1. NaErO₂ in C2/c, no. 15, O vacancy, site 8f at 0.21 0.44 0.21: DD-RSH-CAM (remark: 4f levels left out) transition level above valence band (+2/+1) 3.87 eV, transition level below conduction band (+2/+1) 3.68 eV, transition level above valence band (+1/0) 5.30 eV, transition level below conduction band (+1/0) 2.25 eV, transition level above valence band (0/-1) 7.28 eV, transition level below conduction band (0/-1) 0.27 eV
2. C₁₄H₂₁NO₃Si in P1̄, no. 2: r2SCAN+rVV10 nearest neighbours (H–O) 0.97 Å, nearest neighbours (H–C) 1.08 Å, nearest neighbours (N–O) 1.22 Å, nearest neighbours (C–C) 1.34 Å, nearest neighbours (Si–C) 1.86 Å
3. Mg₂Pt₈Sb in P4/mmm, no. 123: r²SCAN resistivity times mean free path along worst axis 16.5 ×10⁻¹⁶ Ω m²
4. Ca₂PdO₄ in Pbam, no. 55, (120) slab, top layer a half layer of Pd, then O: r²SCAN outer atoms move out from slab middle (Pd) -0.66 Å
5. SrPd3Sn in Imma: r²SCAN mean Bader basin volume (Sr) 20.2 Å³, mean Bader basin volume (Pd) 23.6 Å³, mean Bader basin volume (Sn) 22.9 Å³
6. BiInO4 in P21/c: r²SCAN formation energy -1.30 eV/atom
7. Cu₄IrO₄ in Pmmm, no. 47: r²SCAN net magnetic moment 0.00 μB/atom
8. YZnAsO in R3̄m, no. 166, at 300 K: r²SCAN median free path (heat carriers) 45 nm, median speed (heat carriers) 2.8 km/s, median lifetime (heat carriers) 15 ps
9. Na₂SrLaF₈ in I4̄m2, no. 119: r²SCAN states at the Fermi level 0.73 per eV per atom
10. 1T-SnSe₂ in P3̄m1, no. 164: r2SCAN+rVV10 mean linear thermal expansion (100 K) 8.7 ppm/K, mean linear thermal expansion (200 K) 10.6 ppm/K, mean linear thermal expansion (300 K) 11.0 ppm/K, mean linear thermal expansion (400 K) 11.2 ppm/K, mean linear thermal expansion (500 K) 11.2 ppm/K, mean linear thermal expansion (700 K) 11.3 ppm/K
11. Cd₂ZnTe₃ in P3m1, no. 156, +1% biaxial strain in the (0001) plane: AM05 volume 33.0 Å³/atom
12. W₆Co₆C in Fd3̄m, no. 227: r²SCAN states at the Fermi level 0.73 per eV per atom
13. B2 TiCu in Pm-3m: r²SCAN mean Bader basin volume (Ti) 11.2 Å³, mean Bader basin volume (Cu) 17.6 Å³
14. Pt₂ZnAl in P4/mmm, no. 123: optB88-vdW formation energy -0.75 eV/atom
15. GeSi₂Se₆ in C2/c, no. 15: r2SCAN+rVV10 elastic constant (C46) 5.2 GPa
16. Ag2GaAlTe4 in I-4, N on Te's site: DD-RSH-CAM transition level above valence band (0/-1) 0.05 eV, transition level below conduction band (0/-1) 1.92 eV
17. stannite-type Cu₂MgSnSe₄, electron transport: HSE06 + spin-orbit coupling highest power factor over relaxation time (300 K) 1.9 ×10¹⁰ W/(m K² s), highest power factor over relaxation time (600 K) 7.7 ×10¹⁰ W/(m K² s), highest power factor over relaxation time (900 K) 16 ×10¹⁰ W/(m K² s)
18. LiPtIO6 in P-31c: r2SCAN + spin-orbit coupling valence spin splitting 0.00 meV, valence spin splitting coefficient α 0.00 eV Å, conduction spin splitting 0.00 meV, conduction spin splitting coefficient α 0.00 eV Å
19. Mg₄AuCu in I422, no. 97: PBEsol lowest optical phonon at the zone centre (negative if imaginary) 107.9 cm⁻¹
20. Rb₂Al₂Si₃O₁₀ in Fdd2, no. 43: r2SCAN + spin-orbit coupling valence spin splitting 0.00 meV, conduction spin splitting 0.00 meV
21. MgMn₄Sn in F4̄3m, no. 216: MACE-MPA-0 (machine-learned potential) elastic constant C11 90.47 GPa, elastic constant C12 32.27 GPa, elastic constant C44 -14.53 GPa
22. BiInAl₂Se₆ in C2/c, no. 15: r2SCAN+rVV10 energy above hull 56 meV/atom, cohesive energy 3.62 eV/atom, density 5.38 g/cm³, formation energy with spin-orbit coupling -0.695 eV/atom
23. Ba₂Ge₂Te₅ in Pna2₁, no. 33, substitutional I on the Te site, site 4a at 0.08 0.7 0.55: DD-RSH-CAM (remark: further charges may be stable) transition level above valence band (+1/-1) 1.24 eV, transition level below conduction band (+1/-1) 0.25 eV
24. Ca₂Au₃Ge in Pmm2, no. 25: r²SCAN unscreened plasma energy of free electrons 4.96 eV, least unscreened plasma energy over polarisations 4.61 eV, lowest plasmon 10.90 eV, plasmonic quality −ε1/ε2 at 633 nm 0.05, sunlight absorbed by an opaque piece 39 %
25. TiSi₃C₄ in P4̄m2, no. 115: GFN1-xTB (tight binding) lowest optical phonon at the zone centre (negative if imaginary) 152.1 cm⁻¹
26. CuSeO₄ in Pnma, no. 62: r²SCAN net magnetic moment 0.00 μB/atom
27. CsNaZn2P2 in P-3m1: vdW-DF3-opt2 formation energy -0.44 eV/atom
28. BiFeₓAl₁₋ₓO₃ (x = 0.5) in R3c, no. 161, random solid solution: HSE06 calculated band gap 3.45 eV
29. LaPdAsO in P4/nmm, no. 129: r²SCAN mean Bader charge (La) 2.01 e, mean Bader charge (Pd) -0.26 e, mean Bader charge (As) -0.39 e, mean Bader charge (O) -1.36 e
30. HgZn₃(CN₂)₄ in I4̄2m, no. 121: r²SCAN net magnetic moment 0.00 μB/atom
31. IrIn₂ in Fm3̄m, no. 225: rMGGAC density of states within about 0.2 eV of the Fermi level 0.482 states/eV per atom, mean Fermi velocity 8.640 10⁵ m/s
32. Sr₅Ge₃ in I4/mcm, no. 140: r2SCAN + spin-orbit coupling (remark: The undoped crystal's own electrons and holes change the coefficient by 10 μV/K or more up to 10²¹ per cm³ at 300 K, up to 10²¹ at 600 K and up to 10²¹ at 900 K, and the second set's often at heavier doping and lower temperature too. Those values, of which some even have their sign reversed, hang on the overlap, and on giving electrons and holes the same relaxation time. r2SCAN can close a real gap. HSE06 gives these bands no gap) undoped Seebeck coefficient with scattering by density of states (300 K) -1 μV/K, undoped Seebeck coefficient with scattering by density of states (600 K) -34 μV/K, undoped Seebeck coefficient with scattering by density of states (900 K) -54 μV/K